Simulation summary

Compound & Space group & Method & Result \\
\hline
TiNiPtAl & No. 216 & HSE & unit cell volume 221.6 Å³; number of formula units Z 4 \\
ZrGaSi & No. 63 & r²SCAN & unit cell volume 209.3 Å³; number of formula units Z 4 \\
Sc$_{4}$Ti$_{2}$Zn$_{7}$ & No. 160 & MACE-MPA-0 (machine-learned potential) & unit cell volume (hexagonal axes) 675.3 Å³; number of atoms in the cell 39; volume per atom 17.31 Å³ \\
ZrTaSi & No. 62 & r²SCAN & unit cell volume (Z = 4) 215.2 Å³ \\
Zn4SeS2Te & Cm & r²SCAN & unit cell volume 360.3 Å³; number of formula units Z 2; volume per atom 22.52 Å³ \\
SrCaPdSi$_{3}$ & No. 69 & r²SCAN & unit cell volume 1058 Å³; number of atoms in the cell 48; volume per atom 22.05 Å³ \\
calcite (CaCO$_{3}$) & - & PET-MAD-S 1.6 (machine-learned potential) & unit cell volume (hexagonal axes) 368.9 Å³; number of formula units Z 6; volume per atom 12.30 Å³ \\
Cd$_{3}$O$_{2}$Se & No. 164 & WC & unit cell volume (Z = 1) 95.30 Å³; volume per atom 15.88 Å³ \\
Ba$_{2}$Ag$_{4}$PbS$_{5}$ & No. 166 & HSE & unit cell volume (hexagonal axes) 894.6 Å³; number of atoms in the cell 36 \\
cassiterite (SnO$_{2}$) & - & HISS & unit cell volume 70.58 Å³; number of formula units Z 2 \\
Ho$_{3}$Ir$_{3}$Ga$_{8}$ & No. 71 & r²SCAN & unit cell volume (Z = 2) 495.9 Å³ \\
WGePt & No. 107 & GGA-PBE & unit cell volume (6 atoms) 96.75 Å³ \\
Mo$_{2}$Pd$_{3}$Au$_{3}$ & No. 59 & EAM (force field) & unit cell volume (Z = 2) 262.5 Å³ \\
TiCo2Be & Fm-3m & PET-OMat-S (machine-learned potential) & unit cell volume (16 atoms) 174.1 Å³ \\
WO$_{2}$ & No. 60 & r²SCAN & unit cell volume 131.8 Å³; number of atoms in the cell 12 \\
C$_{24}$H$_{30}$N$_{4}$O$_{6}$P$_{2}$ & No. 2 & r2SCAN+rVV10 & unit cell volume (66 atoms) 575.5 Å³ \\
MoP$_{2}$ & No. 12 & HSE & unit cell volume (12 atoms) 171.3 Å³ \\
Nb2V3Al & R-3m & mBEEF & unit cell volume (hexagonal axes, Z = 3) 270.6 Å³; volume per atom 15.03 Å³ \\
ordered Zr$_{0.5}$Ti$_{0.5}$Si & No. 31 & MACE-MPA-0 (machine-learned potential) & unit cell volume (8 atoms) 129.6 Å³; volume per atom 16.21 Å³ \\
YScBN3 & C2/m & r²SCAN & unit cell volume 263.1 Å³; number of formula units Z 4; volume per atom 10.96 Å³ \\
TlFeMo$_{2}$O$_{8}$ & No. 147 & r2SCAN+U+rVV10 & unit cell volume (Z = 1) 190.0 Å³; volume per atom 15.83 Å³ \\
V$_{6}$Fe$_{7}$ & No. 166 & r²SCAN & unit cell volume (hexagonal axes) 480.5 Å³; number of atoms in the cell 39 \\
HfSiO$_{4}$ & No. 65 & PET-OMAD-S (machine-learned potential) & unit cell volume 121.2 Å³; number of atoms in the cell 12; volume per atom 10.10 Å³ \\
LaYMgAl & No. 44 & GGA-PBEsol & unit cell volume (8 atoms) 208.1 Å³; volume per atom 26.02 Å³ \\